DFT results

When MgPt in P4/mmm is calculated with HSE06, the unit cell volume is 30.91 Å³ and the number of atoms in the cell is 2. We ran PBE+D3 on simple cubic elemental tin and found that its conventional cell volume (1 atom) is 29.54 Å³. When MoCu in P4/mmm is calculated with PET-OMAD-S (machine-learned potential), the unit-cell volume (2 atoms) is 26.73 Å³. We ran r2SCAN on Ga10Ge2O19 in Cmc21 and found that its volume of the conventional unit cell is 1514 Å³ and its number of formula units Z is 4. We ran r2SCAN on ZrNbC2 in R-3m and found that its unit cell volume (hexagonal axes, Z = 3) is 145.0 Å³. When Ca6MgCd3In2 in I4mm is calculated with HSE03, the cell volume is 701.2 Å³ and the number of formula units Z is 2. When Zr2TiSe6 in C2/m is calculated with r²SCAN+rVV10, the volume of the unit cell (18 atoms) is 441.2 Å³ and the volume per atom is 24.51 Å³. We ran PBE on B3 magnesium telluride and found that its unit-cell volume is 274.9 Å³ and its number of formula units Z is 4. When Rb2KO(NO2) in I4cm is calculated with r²SCAN+rVV10, the unit cell volume (28 atoms) is 576.2 Å³. We ran HSE06 on BaAlNbO5 in C2/c and found that its cell volume V (Z = 4) is 448.3 Å³ and its volume per atom is 14.01 Å³. We ran optB88-vdW on tetraindium tritelluride in Pnnm and found that its unit cell volume is 935.5 Å³ and its number of formula units Z is 4. When vanadium diantimonide in I4/mcm is calculated with PBEsol, the conventional cell volume (Z = 4) is 234.2 Å³. We ran rev-vdW-DF2 on Bi2O2(C4O4) in C2/m and found that its unit cell volume (Z = 2) is 313.2 Å³. When Co4GaSe8 in F-43m is calculated with PET-OMat-S (machine-learned potential), the cell volume V is 1049 Å³, the number of formula units Z is 4 and the volume per atom is 20.17 Å³. When PtSn4 in Ccce is calculated with PET-MAD-S 1.6 (machine-learned potential), the volume of the unit cell is 480.6 Å³, the number of formula units Z is 4 and the volume per atom is 24.03 Å³. When Cs2PdBr4 in I4/mmm is calculated with r²SCAN+rVV10, the volume of the conventional unit cell (Z = 2) is 570.6 Å³ and the volume per atom is 40.76 Å³. When BaIrRhC2 in I-4m2 is calculated with PET-OMat-S (machine-learned potential), the unit cell volume is 166.2 Å³ and the number of formula units Z is 2. We ran PBEsol on strontium oxyorthosilicate in Pa-3 and found that its conventional cell volume (Z = 8) is 1045 Å³ and its volume per atom is 14.52 Å³. When RbW3Te3 in P63/m is calculated with r²SCAN+rVV10, the volume of the conventional unit cell (Z = 2) is 388.5 Å³ and the volume per atom is 27.75 Å³. When CaSnAs2O8 in C2/m is calculated with r2SCAN, the cell volume is 326.4 Å³ and the number of atoms in the cell is 24. When VSiAs in P4/nmm is calculated with r2SCAN, the volume of the conventional unit cell is 85.44 Å³ and the number of formula units Z is 2. When zinc-blende magnesium selenide is calculated with WC, the unit-cell volume (8 atoms) is 209.3 Å³. We ran MACE-MPA-0 (machine-learned potential) on ScRhAs in P-62m and found that its unit cell volume is 149.6 Å³ and its number of atoms in the cell is 9. When NaCaBi in F-43m is calculated with SCAN, the cell volume V is 417.4 Å³ and the number of formula units Z is 4. We ran r2SCAN on Sm3WO6(BO3) in P63 and found that its unit-cell volume is 349.7 Å³ and its number of formula units Z is 2. When W2P3 in P-6m2 is calculated with optPBE-vdW, the volume of the conventional unit cell is 80.43 Å³, the number of atoms in the cell is 5 and the volume per atom is 16.09 Å³. We ran SevenNet-l3i5 (machine-learned potential) on CdAl2GeO6 in R3 and found that its volume of the conventional unit cell (hexagonal axes) is 300.5 Å³ and its number of atoms in the cell is 30. When Ni2CuPb in Pmmn is calculated with r2SCAN, the cell volume V (8 atoms) is 110.6 Å³. When SnGeSeTe in Pmmm is calculated with PET-MAD-S 1.6 (machine-learned potential), the unit cell volume is 219.3 Å³ and the number of atoms in the cell is 8. We ran r²SCAN+U on Sm2Co(SO4)2(TeO3)2 in P-1 and found that its cell volume (Z = 1) is 296.9 Å³ and its volume per atom is 14.14 Å³. We ran HSE06+D3(BJ) on Ge2SSe3 in Cm and found that its unit-cell volume is 322.0 Å³ and its number of formula units Z is 2. When CdHg2S3 in P3m1 is calculated with MACE-MPA-0 (machine-learned potential), the unit cell volume is 161.2 Å³ and the number of atoms in the cell is 6.